According to HSE, the (0001) surface of CrPt3 (space group P63/mmc) (11.2 Å film) (remark: doubtful: the cells may be in different spin or electronic states, so their differences needn't come from the stated change) has a density of states within about 0.2 eV of the Fermi level of 0.590 states/eV per atom, a spin polarisation near the Fermi level of 9.13 % and a largest spin moment on one atom of 3.706 μB. At the r²SCAN+rVV10 shifted to the HSE06 gap level, Cs₂KZrCl₆ (space group Fm3̄m, no. 225) shows a refractive index at long wavelengths of 1.73, an electronic permittivity of 3.00, a refractive index at 589 nm of 1.60, an onset of direct absorption at 1 per μm of 1.66 eV, a calculated onset above band gap of 0.18 eV and an onset of direct absorption at 10 per μm of 1.66 eV. According to r²SCAN with HSE06 band edges, N on the O site (NO) in M-YTaO₄ (space group C2/c, no. 15) (8f site at (0.24, 0.47, 0.21)) has an emission width at 300 K (electron capture at charge 0) of 0.68 eV. According to r²SCAN, AgGaO(SeO4) (space group C2/c) has a bulk modulus of 91 GPa.